1. lanthanum chromate(V) (C2/c): DFT-PBEsol (remark: doubtful: it relaxed to a cell whose proportions differ from the given one's by over 8%) volume of the conventional unit cell 313.5 Å³, number of formula units Z 4
2. diyttrium trisulfide (C2/c): r2SCAN+rVV10 unit cell volume 510.2 Å³, number of atoms in the cell 20, volume per atom 25.51 Å³
3. Ba2GeSe4 (Ama2): DFT (r2SCAN) unit-cell volume 921.5 Å³, number of atoms in the cell 28
4. stannite Cu2MnSnSe4 (I-42m): MACE-MPA-0 (machine-learned potential) unit cell volume (16 atoms) 388.7 Å³, volume per atom 24.29 Å³
5. luzonite-type Ga0.75Al0.25As: PBEsol+SOC unit-cell volume 182.0 Å³, number of atoms in the cell 8
6. Y2CuSi3 (P6/mmm): DFT (r2SCAN) unit-cell volume 224.4 Å³, number of formula units Z 2
7. Li13Si3 (Pm-3m): DFT-PBE volume of the conventional unit cell 247.0 Å³, number of atoms in the cell 16
8. HgP2 (P-3m1): r2SCAN+D4 cell volume (3 atoms) 69.27 Å³
9. CoNi5Al2 (I4/mmm): DFT (r2SCAN) unit cell volume 177.0 Å³, number of atoms in the cell 16
10. KBiO2 (C2/c): DFT-PBE unit cell volume (Z = 4) 325.5 Å³
11. PbHg5Se6 (P3m1): DFT-PBE volume of the unit cell 388.4 Å³, number of atoms in the cell 12
12. satterlyite (Fe2(PO4)(OH)): r2SCAN+U conventional cell volume (Z = 6) 566.5 Å³, volume per atom 10.49 Å³